Calculations on ReBiO4 (Cmcm) with PBE yield a cell volume V of 329.8 Å³ and a number of formula units Z of 4. With PET-OMAD-S (machine-learned potential), we obtain for V3NbC4 (Pm-3m) a cell volume V (Z = 1) of 75.20 Å³. With r2SCAN, we obtain for ThCu6Si2 (P4/mmm) a cell volume V of 128.9 Å³, a number of atoms in the cell of 9 and a volume per atom of 14.32 Å³. With r2SCAN+rVV10, we obtain for In9Ra19N9 (C2/m) a cell volume V of 4888 Å³ and a number of atoms in the cell of 148. With r2SCAN+rVV10, we obtain for PtSeS (P3m1) a cell volume V (Z = 1) of 59.46 Å³. With PET-MAD-S 1.6 (machine-learned potential), we obtain for Ga3In2P2As3 (Imm2) a cell volume V (20 atoms) of 478.6 Å³. Calculations on Al3GaP3As (R3m) with LAK yield a cell volume V (hexagonal axes, 24 atoms) of 515.8 Å³. Calculations on NiNb4Si3 (I4/mcm) with PBE yield a cell volume V of 485.8 Å³ and a number of formula units Z of 4.